Calculated properties

* HfI (P4/nmm, #129): r²SCAN+D4 cell volume V 111.6 Å³, number of formula units Z 2
* La3MoS6 (Pnnm, #58): HSE06+D3 cell volume V 872.0 Å³, number of formula units Z 4
* Zn18IrW17N36 (P1, #1): r2SCAN cell volume V 712.1 Å³, number of atoms in the cell 72
* TaMoTe4 (Pmn2_1, #31): r²SCAN+D4 cell volume V (24 atoms) 629.3 Å³
* Cs2CdSn3Se8 (P2_12_12_1, #19): r2SCAN cell volume V (Z = 4) 1987 Å³
* GaAlTe2 (P-1): r²SCAN+rVV10 cell volume V (24 atoms) 744.0 Å³
* LaOCl (P4/nmm, #129): PET-OMat-S (machine-learned potential) cell volume V 119.1 Å³, number of atoms in the cell 6, volume per atom 19.86 Å³
* TlLaIn2Cl6 (R3, #146): PBEsol cell volume V (hexagonal axes, Z = 3) 1008 Å³